[r²SCAN] Sc6GeSi2Se3 in C2/m: reflectivity (450 nm) = 37 %, reflectivity (550 nm) = 40 %, reflectivity (633 nm) = 44 %, reflectivity (650 nm) = 45 %
[r²SCAN] double perovskite Ba₂InTaO₆: largest eigenvalue of κ_lat (r2SCAN, phonon BTE, T = 300 K) = 6.64 W m⁻¹ K⁻¹
[vdW-DF-C09] HgZnSSe in P63mc: formation enthalpy = -0.49 eV per atom
[r²SCAN] Ca₂RuRhGe₂ in #115: σ_abs/V for a small spherical nanoparticle in water at λ = 400–700 nm = 18 μm²/μm³, σ_abs/V for a small spherical nanoparticle in water at λ = 700–1350 nm = 4.9 μm²/μm³